Computed values

With DFT (r2SCAN), we obtain for Ba3Au4Al2 (C2/m, No. 12) an unscreened Drude plasma frequency ħω_p of 2.74 eV, an unscreened plasma energy (minimum over polarisation directions) of 1.95 eV, a lowest plasmon energy ħω_pl of 7.85 eV, a −ε′/ε″ (633 nm) of 0.39, a solar energy absorption of an opaque layer of 43 % and a T_lum (film thickness 10 nm) of 39 %.
Calculations on InSc2Al2N5 (Imm2) with DFT-PBEsol (remark: doubtful) yield a hole conductivity effective mass (directional harmonic mean) of 1.106 m_0.
Calculations on CsMg3ZnPAs2 (Pmm2) (-0.5% biaxial strain in the (010) plane) with hybrid DFT (HSE06) yield an energy at which optical absorption first reaches 10 per micrometre of 2.939 eV, a R(589 nm) of 25.50 %, a real part of the complex refractive index at 589 nm of 3.036, an extinction coefficient κ (λ = 589 nm) of 0.107, a real part of the complex refractive index at 193 nm of 1.311 and an extinction coefficient κ (λ = 193 nm) of 2.220.
Calculations on MnAu6Sn (P4/mmm, No. 123) with DFT (r2SCAN) yield a net magnetic moment μ of 0.00 μ_B/atom.
With r2SCAN+rVV10, we obtain for glassy Te69As31 (remark: a learned potential made the glass) a density of 5.526 g/cm^3, a modulus of elasticity of 20.749 GPa, a ⟨CN⟩ of 2.433, an average nearest-neighbor bond length of 2.709 Å and a formation energy of 0.122 eV atom⁻¹.
With DFT-PBEsol, we obtain for CsRbCaH4 (I4mm, No. 107) (shear strain of +3% between the [100] and [001] directions) a lowest zone-center optical phonon frequency (negative if imaginary) of 53.77 cm-1, a direction-averaged optical dielectric constant of 3.270 and a static refractive index n(0) averaged over directions of 1.808.
Calculations on AgTlSnClF5 (P1, No. 1) with DFT-PBEsol yield a ΔHf of -1.83 eV atom⁻¹.
With r2SCAN with HSE06 band edges, we obtain for HfSi in contact with O-terminated diamond(100) (remark: this method failed its lab check) an n-type Schottky barrier of 3.01 eV and a p-type Schottky barrier of 2.28 eV.
With DFT (r2SCAN), we obtain for La2WO6 (P2_1/c, No. 14) a ΔE(VB1–VB2) of 0.00 eV.
With DFT (r2SCAN), we obtain for La2InAlO6 (P2_1/c, No. 14) an elastic stiffness constant C11 of 303 GPa, an elastic stiffness constant C12 of 126 GPa, an elastic stiffness constant C13 of 133 GPa, an elastic stiffness constant C22 of 249 GPa, an elastic stiffness constant C23 of 112 GPa and an elastic stiffness constant C33 of 273 GPa.
With DFT (r2SCAN), we obtain for La3Zn2Ge2 (Immm, No. 71) a net magnetic moment μ of 0.00 μ_B/atom.
Calculations on HfTiAu4 (P4/mmm, No. 123) with DFT (r2SCAN) yield an unscreened Drude plasma frequency ħω_p of 2.78 eV, an unscreened plasma energy (minimum over polarisation directions) of 1.42 eV, a lowest plasmon energy ħω_pl of 10.85 eV, a solar energy absorption of an opaque layer of 50 %, a T_lum (film thickness 10 nm) of 22 % and a hyperbolic spectral bandwidth Δ(ħω) of 0.00 eV.
With DFT (r2SCAN), we obtain for Sr3Pt3Si (C2/m) a g(EF) of 0.36 per eV per atom.
With MACE-MPA-0 (machine-learned potential), we obtain for Zr5Li (P4/mmm) a lowest zone-center optical phonon frequency (negative if imaginary) of 50.84 cm-1.
Calculations on CaGaO(BO3) (Ccc2) with hybrid DFT (HSE06) yield a calculated direct band gap of 5.93 eV and a calculated Eg^SOC of 5.86 eV.
Calculations on germanium diarsenide (Pbam, No. 55) with the single-layer tool (HSE06, on r2SCAN+D4's structure) yield an isolated monolayer bandgap (HSE06) of 1.87 eV.